Simulation summary

Crystal	Symmetry	Functional	Result
TaNbSb2	Pc	PET-OMat-S+D3(BJ) (machine-learned potential)	unit cell volume 166.3 Å³; number of formula units Z 2
MgCd4Se5	I-4m2	WC	unit cell volume 560.9 Å³; number of formula units Z 2
ordered Si₀.₅Ge₀.₅	P6₃mc	DFT-LDA	unit cell volume 164.7 Å³; number of atoms in the cell 8
CdPo	F-43m	PBEsol+SOC	unit cell volume (8 atoms) 304.6 Å³; volume per atom 38.07 Å³